DFT results

DFT (LDA) run on PdS6Br2 (P-1, no. 2) finished: CBM effective mass = 1.03 m₀
DFT-r2SCAN run on magnesium nickel oxide (Mg4NiO5) (Fdd2, no. 43) (remark: the magnetic order is undecided) finished: net magnetic moment μ = 0.20 μB per atom